DFT results

With r2SCAN+rVV10, we obtain for CsAu(110) on AgAlS2(101) a work of separation per unit area of 0.80 J m⁻², a minimum distance across the interface d_min of 2.43 Å and an interface dipole of -3.23 eV.

Calculations on ThRhSi3 (thorium rhodium silicide) [I4mm] with DFT (r2SCAN) yield a λ of 0.44, a partial λ of the lowest three phonon branches relative to λ_tot of 24 %, a superconducting critical temperature Tc of 0.63 K, an anisotropic superconducting transition temperature of 0.67 K, a superconducting transition temperature from the McMillan formula of 0.76 K and a Tc (Allen-Dynes) of 0.78 K. In experiments on it, the superconducting temperature is 1.76 K (tI10).

Calculations on Sc2ZrGaC (scandium zirconium gallium carbide) [P4/mmm] with hybrid DFT (HSE06) (remark: doubtful: it includes the strain energy of another functional's geometry) yield a ΔEf of -0.8 eV per atom.

With DFT-PBEsol, we obtain for scheelite-type barium molybdate(VI) [I41/a] (ε_biax = +0.75% in the (001) plane) a ΔE vs. the undeformed cell of 0.593 meV per atom and a mean biaxial stress (tension positive) of 0.767 GPa.

With r2SCAN+rVV10 shifted to the HSE06 gap, we obtain for LiInCl4 (lithium indium chloride) [C2/m] a RI (long-wavelength limit) of 1.80, an ε_inf of 3.25, a n(589 nm) of 1.83, a birefringence Δn at long wavelengths of 0.054, an optical anisotropy Δn (589 nm) of 0.059 and a Vd of 37.

With DFT (r2SCAN), we obtain for WC-type ZrSe [P-6m2] a cell volume per atom of 20 Å^3/atom.

Calculations on OsBe intermetallic [P-6m2] with DFT (r2SCAN) yield a compression modulus of 260 GPa.

With DFT (r2SCAN), we obtain for sulvanite Cu3VS4 [P-43m] a position of the strongest infrared absorption band of 451 1/cm, an IR intensity of the most intense mode of 472 km/mol, an infrared intensity sum of 526 km/mol and a maximum polar LO phonon wavenumber of 459 1/cm.

With r2SCAN+rVV10, we obtain for Hg3AsSe4Br [P63mc] a root-mean-square displacement of bromine along the c axis at 298 K of 0.138 Å and an rms displacement of Br perpendicular to c at 298 K of 0.162 Å.

With r2SCAN with spin–orbit coupling, we obtain for conduction-band electrons in ZnInPS [R3m] an absolute Seebeck coefficient S(T = 300 K) at doping level N = 1e+18 cm⁻³ of -256 μV K⁻¹, an absolute Seebeck coefficient S(T = 300 K) at doping level N = 1e+19 cm⁻³ of -97 μV K⁻¹ and an absolute Seebeck coefficient S(T = 300 K) at doping level N = 1e+20 cm⁻³ of -27 μV K⁻¹.

With DFT (r2SCAN), we obtain for La2Pt9Al intermetallic [Cmmm] a compression modulus of 184 GPa.

Calculations on the Nb–N complex (NbZr–NO) in monoclinic zirconium oxide [P21/c] with DFT (r2SCAN) (remark: N_O–Nb_Zr(+5) may not be converged) yield a metastable (5+/4+) charge transition level above the VBM of 0.59 eV.

With DFT (r2SCAN), we obtain for the 193Ir Mössbauer parameters of ZrIr6Ga5 intermetallic [Cmmm] a mean IS (vs. metallic Ir) of -0.66 mm/s.

Calculations on a film of AlIr on a-ZrO2 with DFT (r2SCAN) (remark: a learned potential made the glass; this method failed a lab check: effective work function on HfO₂) yield a WF_eff of 4.093 eV.

Calculations on YCo3B2 (yttrium cobalt boride) [P6/mmm] with DFT (r2SCAN) yield an imaginary part of the interband dielectric function at 3 eV of 12 and an imaginary part of the interband dielectric function at 5 eV of 10.

Calculations on MgHfO3 (magnesium hafnate) [R3c] with DFT (r2SCAN) yield a root-mean-square displacement of magnesium along the c axis at 298 K of 0.077 Å, an rms displacement of Mg perpendicular to c at 298 K of 0.070 Å, a root-mean-square displacement of hafnium along the c axis at 298 K of 0.057 Å, an rms displacement of Hf perpendicular to c at 298 K of 0.055 Å, a root-mean-square displacement of oxygen along the c axis at 298 K of 0.074 Å and an rms displacement of O perpendicular to c at 298 K of 0.069 Å.

With r2SCAN+U, we obtain for BaMn(SO4)2 [R-3] a Ba-projected ⟨ωph⟩ of 89 1/cm, a Mn-projected ⟨ωph⟩ of 179 1/cm, a S-projected ⟨ωph⟩ of 684 1/cm and an O-projected ⟨ωph⟩ of 502 1/cm.

Calculations on CuSbS [Pmn21] with hybrid DFT (HSE06) yield a mean density of states in a window of roughly ±0.2 eV centred on EF of 0.308 states/eV per atom.

With r2SCAN+rVV10, we obtain for Ba2SrAl2As4 (barium strontium aluminum arsenide) [C2/m] (at 300 kelvin) an upper cut-off frequency enclosing 50% of the integrated spectral thermal conductivity κ(ω) of 44 1/cm and an upper cut-off frequency enclosing 90% of the integrated spectral thermal conductivity κ(ω) of 118 1/cm.

Calculations on Ba2MgPt2Sn3 [Cm] with DFT (r2SCAN) yield a bare intraband plasma frequency ħω_p of 3.05 eV, a minimum Drude plasma frequency over polarization directions of 2.36 eV, a lowest plasmon energy of 11.38 eV, an opaque-surface solar absorptance α_sol of 47 %, a T_vis of a 10 nm film of 34 % and a width of the photon-energy range with hyperbolic dispersion of 0.00 eV.

With DFT (r2SCAN), we obtain for TiFePtAl intermetallic [F-43m] a Fe spin moment magnitude (with SOC) of 1.97 μB.

With DFT (r2SCAN), we obtain for Zr6Pd5Pt intermetallic [P-1] a net magnetization of 0.0 μB/atom.

With DFT (r2SCAN), we obtain for TiRhGa [P63/mmc] a cell volume per atom of 15 Å^3/atom.

With MACE-MPA-0 (machine-learned potential), we obtain for BaFePtO6 (barium iron platinum oxide) [P-31c] a cell volume per atom of 15 Å^3/atom.